First-principles data

## Cd$_3$S$_4$Zn [P$\bar{4}$3m]
DFT (PBEsol) results
directionally averaged linear coefficient of thermal expansion (CTE) at room temperature: 4.672 10⁻⁶/K
Grüneisen γ(300 K): 0.562
isobaric heat capacity C$_p$ at room temperature: 184.40 J/(mol K)
third-law entropy at 298.15 K: 276.40 J/(mol K)